## GdV4Mn3O12 in Im-3, cubic, neutral Mn-site vacancy (v_Mn), periodic cell with 40 atoms
DFT-PBEsol results
mean outward displacement of first-shell atoms from the defect site: 0.182 Å
maximum displacement of a host atom from its unrelaxed position: 0.182 Å

## CuHgSeBr in Pmma, Mg on Cu's site, in equilibrium with the phases into which the crystal would decompose
r2SCAN+rVV10 with HSE06 band edges results
defect formation energy ΔHD,q (q = +1, EF = EV): 0.57 eV
defect formation energy ΔHD,q (q = 0, EF = EV): 2.26 eV
defect formation energy ΔHD,q (q = -1, EF = EV): 3.57 eV

## MgZrSn in Pnma, orthorhombic
DFT (r2SCAN) results
E_f: -0.4 eV/atom

## tetragonal CaTiO3 in I4/mcm, tetragonal
DFT (r2SCAN) results
ρ: 4.04 g/cm^3
experimental value: CaTiO3 (orthorhombic perovskite, Pnma): density = 4044 kg/m³, or 4.044 g/cm³

## Cs3Lu2Cl9 in R-3c, rhombohedral
r2SCAN+rVV10 results
pressure coefficient of the highest-frequency mode: 8.8 cm-1/GPa
γi of the highest-frequency mode: 0.54
lowest Grüneisen parameter among modes from 50 cm-1 upward: 0.3
B: 18 GPa

## Nd2NiB10 in Pbam
DFT (r2SCAN) results
product of resistivity and electron mean free path along the least favourable axis: 34.6 ×10⁻¹⁶ Ω m²

## Sr8Pd in Fm-3m, cubic
PBEsol, at 300 K with vibrations results
V(300 K) from PBEsol including phonons: 48.29 A^3/atom

## Sc3PdGa in Cmcm, orthorhombic
DFT (r2SCAN) results
electric field gradient Vzz at Pd: 0.55 ×10²¹ V/m²
quadrupole asymmetry parameter for palladium: 0.67
abs(CQ) for Pd: 8.79 MHz
highest-frequency Pd NQR line: 2.46 MHz
electric field gradient Vzz at Ga: -1.30 ×10²¹ V/m²
quadrupole asymmetry parameter for gallium: 0.00

## Y2Ir5P2 in P4/mmm, tetragonal
DFT (r2SCAN) results
density of states at the Fermi level with spin-orbit coupling: 0.31 per eV per atom
E_coh (SOC): 6.15 eV/atom

## CuMg2InSe4 in Cm, monoclinic
r2SCAN+rVV10 results
copper 3d occupation number per atom: 9.8
VBM-referenced center of mass of the occupied Cu 3d partial DOS: -1.43 eV
indium 5s occupation number per atom: 1.0
VBM-referenced center of mass of the occupied In 5s partial DOS: -6.89 eV
indium 5p occupation number per atom: 1.6
selenium 4p occupation number per atom: 5.0

## La2Ni3Si5 in Ibam, orthorhombic
DFT (r2SCAN) results
electric field gradient Vzz at La: 4.53 ×10²¹ V/m²
quadrupole asymmetry parameter for lanthanum: 0.54
abs(CQ) for La: 22.5 MHz
highest-frequency La NQR line: 4.68 MHz

## ordered Mg0.5Zn0.5Te in R3m, rhombohedral, (01-18)-oriented surface, MgZnTe2 termination above MgZnTe2, from the bulk band edges
r2SCAN+rVV10 results
surface ionization energy: 5.7 eV

## Cs2Co3S4 in Ibam
r2SCAN and HSE06 results
total (electronic + ionic) dielectric constant: 8

## Al5P4Sb in Cm, on the lattice of Ga5P4Sb
MACE-MPA-0 (machine-learned potential) results
remark: without LO-TO splitting
highest phonon wavenumber at q = 0 (without LO–TO splitting): 416 cm-1

## CaGa2S4 in Fddd, Ga vacancy, site 32h at 0.09 0.3 0.25
r2SCAN with HSE06 band edges results
remark: further charges may be stable
zero-phonon transition energy for electron capture by the q = +1 defect: 2.05 eV
lattice relaxation energy for electron capture by the +1 charge state: 1.32 eV
average vibrational quantum for electron capture by a centre of charge +1: 25 meV
lower-bound estimate of the Huang–Rhys parameter S for electron trapping in charge state +1: 52.0
classical NMP barrier (e⁻ capture, initial charge state +1): 0.10 eV
Eem (radiative e⁻ capture, initial charge +1): 0.73 eV

## Sc4CoCu2Zn in R-3m, rhombohedral
DFT (r2SCAN) results
hyperbolic window width: 0.00 eV
interband ε2 averaged over 800–2500 nm: 29

## ordered TiNiIrGa0.5Al0.5 in P-4m2, tetragonal
DFT (r2SCAN) results
gallium 4s occupation number per atom: 1.2
centroid of the occupied Ga 4s PDOS (EF = 0): -7.91 eV
gallium 4p occupation number per atom: 2.6
centroid of the occupied Ga 4p PDOS (EF = 0): -4.13 eV
aluminum 3p occupation number per atom: 2.5
centroid of the occupied Al 3p PDOS (EF = 0): -4.10 eV

## SrLaAgTe3 in Cmcm, orthorhombic
r2SCAN+rVV10 results
remark: without LO-TO splitting
highest phonon wavenumber at q = 0 (without LO–TO splitting): 148 cm-1

## InAlS3 in R3m, rhombohedral
MS0 results
remark: doubtful: it includes the strain energy of another functional's geometry
E_f: -0.9 eV/atom

## TmOsB2 in Pnma, orthorhombic
DFT (r2SCAN) results
unscreened Drude ħω_p: 2.01 eV
unscreened plasma energy (minimum over polarisation directions): 1.80 eV
energy of the lowest plasmon mode: 21.12 eV
solar absorptance αs (opaque): 52 %
luminous transmittance of a 10 nm thick film: 24 %
hyperbolic window width: 0.00 eV

## Fe3PtP8 in P2/m, monoclinic
hybrid DFT (HSE06) results
maximum absolute site-projected moment within Fe spheres: 0.83 Bohr magnetons

## Sr2HfO4 in P42/ncm, tetragonal, substitutional Cu on the Hf site (Cu_Hf)
r2SCAN, against HSE06's band edges results
donor level below the CBM: 4.68 eV
acceptor level above the VBM: 1.21 eV
depth of the defect's deepest level from the nearer band edge: 2.63 eV

## TiPd6Au2 in Fmmm, orthorhombic
DFT (r2SCAN) results
titanium 3d occupation number per atom: 2.6
centroid of the occupied Ti 3d PDOS (EF = 0): -2.73 eV
palladium 4d occupation number per atom: 9.3
centroid of the occupied Pd 4d PDOS (EF = 0): -2.63 eV
gold 5d occupation number per atom: 9.6
centroid of the occupied Au 5d PDOS (EF = 0): -4.65 eV

## ScPt7Si2 in I4/mmm, tetragonal
DFT (r2SCAN) results
plasma frequency: 4.06 eV
rms band velocity at the Fermi level: 6.16 ×10⁵ m/s
product of resistivity and mean free path: 20.1 ×10⁻¹⁶ Ω m²
lowest plasma frequency ωp: 3.36 eV
ωp,max: 4.37 eV
best-axis ρλ: 17.7 ×10⁻¹⁶ Ω m²

## Cr2SnTe5 in P3m1
r2SCAN+rVV10 results
ρ: 6.40 g/cm^3
energy relative to competing phases: 53 meV/atom
atomization energy per atom: 3.24 eV/atom
DOS at the Fermi level: 0.32 per eV per atom

## RbAuSe in Cmcm, -1% biaxial strain in the (001) plane
DFT-PBEsol results
total (electronic + ionic) dielectric constant: 9

## C14H24FeKN8 in I4/m
r2SCAN+rVV10 results
average QTAIM charge of K: 0.91 e
average QTAIM charge of Fe: 1.22 e
average QTAIM charge of C: 0.48 e
average QTAIM charge of N: -1.35 e
average QTAIM charge of H: 0.08 e

## NiRu3Cu8 in P-3m1, trigonal
DFT (r2SCAN) results
cell volume per atom: 12 A^3/atom

## a-Te59.1Se21.9Si14Ge5
hybrid DFT (HSE06) results
remark: a learned potential made the glass
calculated bandgap without tail states: 1.545 eV

## L10 TiAl
DFT (r2SCAN) results
ρ: 3.86 g/cm^3
energy relative to competing phases: -22 meV/atom
atomization energy per atom: 4.58 eV/atom
DOS at the Fermi level: 0.76 per eV per atom
experimental value: TiAl (L1_0, P4/mmm): cohesive energy = 4.51 eV per atom; TiAl (γ, L1_0, P4/mmm): density = 3.837 g/cm³

## Pd7Sb in Fm-3m
DFT (r2SCAN) results
calculated E_gap: 0.0 eV

## CsZn4P2As in P4/mmm, tetragonal
DFT (r2SCAN) results
lowest optical-branch frequency at the BZ center (negative for an imaginary mode): 45.02 cm-1